First-principles data

We ran r2SCAN+U on manganese(III) arsenate (Pnma, #62) and found that its largest spin magnetic moment in an atom-centered sphere is 3.30 Bohr magnetons and its energy difference E_non-AM − E_AM between the most stable non-altermagnetic and altermagnetic orders is -2.3 meV per magnetic atom.
We ran r2SCAN+U on ZnCoSi2O6 (C2/c, #15) and found that its largest spin magnetic moment in an atom-centered sphere is 2.62 Bohr magnetons.
We ran DFT-r2SCAN on Ti6Nb3Pd (P21/m, #11) and found that its largest spin magnetic moment in an atom-centered sphere is 0.74 Bohr magnetons.
When La7ZnP2 (Pmc21, #26) is calculated with r2SCAN+rVV10, the largest spin magnetic moment in an atom-centered sphere is 0.20 Bohr magnetons.